compound & symmetry & system & functional & result \\
\hline
Mg$_{2}$Au$_{2}$In & #127 & - & r2SCAN & In NQCC (absolute value) 223 MHz; highest NQR transition frequency for In 37.2 MHz \\
Mn3FeCo2Ni6 & Pmm2 & +2% biaxial strain in the (001) plane, other dimensions held & HISS & theoretical bandgap 0.00 eV \\
Mg2Ir2Ga3 & C2/m & -1.2% biaxial strain in the (001) plane & mBEEF & density of states N(E) averaged over approximately E$_{F}$ ± 0.2 eV 0.356 states/eV per atom \\
Ag$_{2}$ZrSn & #123 & 119Sn Mössbauer spectrum & r2SCAN & chemical isomer shift of tin relative to SnO$_{2}$ or CaSnO$_{3}$ 1.91 mm/s; ΔE$_{Q}$(Sn) -2.25 mm/s; EFG V$_{zz}$ (Sn) 27.1 ×10²¹ V/m²; EFG asymmetry (Sn) 0.00 \\